According to r2SCAN+rVV10, Bi₂Sr₂Ba₂Se in I4/mmm has an effective mass of holes in the a–b plane of 1.5 m₀ and a hole effective mass along c of 0.23 m₀.
At the DFT-r2SCAN level, Ga₄Au₃PtY₂ in P4̄m2 shows a worst-axis ρ_0λ of 18.3 ×10⁻¹⁶ Ω m².
According to rVV10, C₁₈H₄Cl₄As₄S₄ in P1̄ (+3% uniaxial strain parallel to [001]) (remark: doubtful) has a directional harmonic mean hole mass ⟨1/m_h*⟩⁻¹ of 2.624 m₀.
According to r2SCAN with HSE06 band edges, the point defect Dyᵢ in monoclinic dysprosia (Δμ at the growth limit of lowest defect ΔH_f) (remark: further charges may be stable) has a formation energy E_f of the defect with charge +3 for a Fermi level at the top of the valence band of -8.88 eV, a formation energy E_f of the defect with charge +2 for a Fermi level at the top of the valence band of -4.32 eV, a formation energy E_f of the defect with charge +1 for a Fermi level at the top of the valence band of 0.53 eV and a formation energy E_f of the defect with charge 0 for a Fermi level at the top of the valence band of 5.93 eV.
According to DFT-r2SCAN, Cu2As2O7 in C2/c has an axial strain ε_a (%) at a volume strain of 1% of 0.77, a percentage b-axis strain at 1% volumetric strain of 0.10 and a per cent change in c-axis length for a unit-cell volume change of 1 per cent of 0.32.
At the r2SCAN+rVV10 level, rubidium pentasulfide in P2₁2₁2₁ shows a per-atom electron population of the occupied Rb(4p) states of 6.0, an occupied Rb 4p band centre relative to the VBM of -10.58 eV, a per-atom electron population of the occupied S(3p) states of 4.4 and an occupied S 3p band centre relative to the VBM of -3.10 eV.
According to DFT-r2SCAN, GaAuHf in F4̄3m has a minimum gold–gallium bond distance d_min of 2.70 angstrom and a minimum hafnium–gold bond distance d_min of 2.70 angstrom.
According to DFT-r2SCAN, Mo3Cr in Fm-3m has a cell volume per atom of 14.8 Å3/atom.
According to DFT-r2SCAN, UTlSbO₆ in Imma has an electron effective mass of 21.00 m₀.
At the DFT-r2SCAN level, Al2B12H12 in Fm-3 shows a hydrogen electric field gradient (EFG) asymmetry parameter of 0.04, a H quadrupolar coupling magnitude of 0.134 MHz and a highest zero-field quadrupole resonance frequency of the H nuclei of 0.102 MHz.
At the DFT-r2SCAN level, PuU₂LiS₄ in P2/m shows a minimum lithium–sulfur bond distance d_min of 2.74 angstrom, a minimum plutonium–sulfur bond distance d_min of 2.78 angstrom and a minimum uranium–sulfur bond distance d_min of 2.79 angstrom.
At the r2SCAN+rVV10 level, Ra3MnPaS6 in R-3c shows a calculated min. direct gap of 0.60 eV.
At the DFT-r2SCAN level, Nb₂Ta in I4/mmm shows a per-atom electron population of the occupied Ta(5d) states of 3.9, a band center ε_5d − E_F of occupied Ta states of -1.67 eV, a per-atom electron population of the occupied Nb(4d) states of 4.3 and a band center ε_4d − E_F of occupied Nb states of -1.66 eV.
At the DFT (LDA) level, Ti2MoSb in P4/mmm shows a density of electronic states g(E) within roughly 0.2 eV on either side of the Fermi level of 0.843 states/eV per atom and a ⟨v_F⟩ of 2.983 10⁵ m/s.
At the DFT-r2SCAN level, Al₄CaBaO₈ in Imm2 shows a Ba-projected mean phonon frequency of 93 1/cm, a Ca-projected mean phonon frequency of 202 1/cm, an Al-projected mean phonon frequency of 490 1/cm and an O-projected mean phonon frequency of 471 1/cm.
At the r2SCAN+rVV10 level, C₂₀H₃₂CdN₄O₆S₂ in P1̄ shows an average Bader volume per N atom of 10.9 Å³, an average Bader volume per H atom of 6.0 Å³, an average Bader volume per Cd atom of 15.6 Å³, an average Bader volume per C atom of 9.9 Å³, an average Bader volume per O atom of 16.7 Å³ and an average Bader volume per S atom of 5.0 Å³.
At the r2SCAN+rVV10 level, InTlCsCl₃ in C2/m shows an electron effective mass of 1.50 m₀.
According to DFT-r2SCAN, MgY₃O in Pm3̄m has a cell volume per atom of 22.6 Å3/atom.
At the r2SCAN+rVV10 level, PdTeSe₃ in P1̄ shows a per-atom electron population of the occupied Se(4p) states of 4.2 and an occupied Se 4p band centre relative to the VBM of -3.37 eV.
According to DFT-r2SCAN, AlZn₈Sc₃ in R3m has a formation energy of -0.29 eV per atom.
At the DFT-r2SCAN level, LaMg9Pt2 in I41/amd shows an optical reflectivity R at 450 nm of 60 %, an optical reflectivity R at 550 nm of 67 %, an optical reflectivity R at 633 nm of 70 % and an optical reflectivity R at 650 nm of 71 %.
At the r2SCAN+rVV10 level, amorphous Si81La14Al5 oxynitride with 19% N (remark: a learned potential made the glass) shows a ρ of 3.225 g cm⁻³, a Young's modulus of elasticity of 100 GPa, an avg. CN of cations of 4.43, a mean bond length ⟨d⟩ of 1.866 angstrom and an energy of formation of -2.69 eV per atom.
According to DFT-r2SCAN, MnAs₂O₆ in P3̄1m has a max. atomic moment of 4.30 μB, a magnetization of 0.00 T and an energetic preference for ferromagnetism over the lowest-lying alternative ordering of -8 meV per magnetic atom.
According to r2SCAN with HSE06 band edges, N on P's site in BaP8 in P-1 (site 2i at 0.1 0.38 0.67, in the growth that favours it most) has a formation energy E_f of the defect with charge +1 for a Fermi level at the top of the valence band of 1.49 eV, a formation energy E_f of the defect with charge 0 for a Fermi level at the top of the valence band of 1.17 eV and a formation energy E_f of the defect with charge -2 for a Fermi level at the top of the valence band of 4.76 eV.